First-principles data

- Ge15C in Amm2: GGA-PBE conventional cell volume (32 atoms) 709.4 Å³
- monoclinic ordered Ga$_{0.5}$Al$_{0.5}$As in Cm: CHGNet 0.3.0 (machine-learned potential) conventional cell volume 757.9 Å³, number of atoms in the cell 32
- trigonal lutetium zirconium palladium antimonide LuZrPd$_2$Sb$_2$ in P$\bar{3}$m1: HSE conventional cell volume (6 atoms) 123.8 Å³
- monoclinic NH$_4$La(C$_2$O$_4$)$_2$ in P2$_1$/c: r²SCAN+rVV10 conventional cell volume 751.7 Å³, number of atoms in the cell 72
- hexagonal sodium lead antimonide NaPbSb in P6$_3$mc: r²SCAN+rVV10 conventional cell volume (Z = 2) 189.4 Å³, volume per atom 31.56 Å³
- orthorhombic PdPt$_5$Ge$_2$Si in Amm2: GGA-PBEsol conventional cell volume (Z = 2) 267.4 Å³, volume per atom 14.86 Å³
- tetragonal intermetallic CaAlNbIr$_2$ in I$\bar{4}$m2: PET-OMat-S (machine-learned potential) conventional cell volume 196.0 Å³, number of atoms in the cell 10
- rhombohedral intermetallic Ti$_2$Nb$_3$Fe in R$\bar{3}$m: PET-OMat-S (machine-learned potential) conventional cell volume (hexagonal axes) 310.9 Å³, number of atoms in the cell 18
- hexagonal intermetallic Mn$_3$Co in P6$_3$/mmc: r²SCAN conventional cell volume 81.84 Å³, number of formula units Z 2, volume per atom 10.23 Å³
- tetragonal potassium yttrium titanium oxide KYTiO$_4$ in P4/nmm: GGA-PBEsol conventional cell volume (14 atoms) 184.8 Å³
- orthorhombic tantalum titanium platinum silicide TaTi$_2$PtSi$_4$ in Pmmm: MS2 conventional cell volume 116.9 Å³, number of formula units Z 1
- triclinic intermetallic Ag$_5$PdAl in P1: SevenNet-0 (machine-learned potential) conventional cell volume 119.9 Å³, number of formula units Z 1
- ZnGePAs in R3m: GGA-PBEsol conventional cell volume (hexagonal axes) 254.0 Å³, number of formula units Z 3
- tetragonal ordered Zr$_{0.2}$Ti$_{0.8}$Ru in P4/mmm: r²SCAN conventional cell volume 150.0 Å³, number of atoms in the cell 10
- tetragonal W$_2$YSi$_2$C in P4/mmm: SCAN+rVV10 conventional cell volume 92.17 Å³, number of formula units Z 1
- rhombohedral ordered Ga$_{0.5}$Al$_{0.5}$P in R3m: GGA-PBE conventional cell volume (hexagonal axes) 250.4 Å³, number of atoms in the cell 12
- Pt3Ge2 in P-3m1: optB88-vdW conventional cell volume 88.90 Å³, number of atoms in the cell 5
- CsNbBr6 in R-3m: HSEsol conventional cell volume (hexagonal axes) 899.3 Å³, number of formula units Z 3, volume per atom 37.47 Å³
- rhombohedral lutetium rhodium germanide Lu$_2$Rh$_3$Ge in R$\bar{3}$m: r²SCAN+SOC conventional cell volume (hexagonal axes, 18 atoms) 306.1 Å³
- wurtzite ZnTe in P63mc: PET-MAD-S 1.6 (machine-learned potential) conventional cell volume 114.1 Å³, number of formula units Z 2, volume per atom 28.52 Å³
- orthorhombic intermetallic ScPd$_6$Au$_5$ in Immm: r²SCAN conventional cell volume (24 atoms) 389.8 Å³
- rhombohedral MnTi$_3$P$_6$O$_{24}$ in R3: r²SCAN+U conventional cell volume (hexagonal axes, 102 atoms) 1333 Å³
- Mg4IrRh3 in R-3m: r²SCAN conventional cell volume (hexagonal axes, 24 atoms) 354.3 Å³, volume per atom 14.76 Å³
- TlSe-type thallium monosulfide: HSEsol conventional cell volume 407.7 Å³, number of formula units Z 8
- cubic intermetallic WV in Pm$\bar{3}$m: PET-OMat-S (machine-learned potential) conventional cell volume (2 atoms) 29.32 Å³
- padmaite (BiPdSe): MACE-MPA-0 (machine-learned potential) conventional cell volume 278.0 Å³, number of formula units Z 4
- SrYMgFeO6 in Pc: r²SCAN+U conventional cell volume (Z = 2) 223.8 Å³
- orthorhombic AlIn$_2$BN$_4$ in Amm2: mBEEF conventional cell volume (Z = 2) 183.3 Å³
- orthorhombic gold arsenide AuAs in Cmcm: PET-OMAD-S (machine-learned potential) conventional cell volume 168.7 Å³, number of atoms in the cell 8
- monoclinic BiMg$_2$Ba$_2$SbH$_2$ in P2$_1$/m: MS-PBEl conventional cell volume (16 atoms) 428.8 Å³
- rhombohedral SrGeF in R$\bar{3}$m: PET-MAD-S 1.6 (machine-learned potential) conventional cell volume (hexagonal axes) 373.8 Å³, number of atoms in the cell 18
- orthorhombic Hg$_2$AgBSe$_3$S in Pmn2$_1$: r²SCAN conventional cell volume (Z = 2) 372.3 Å³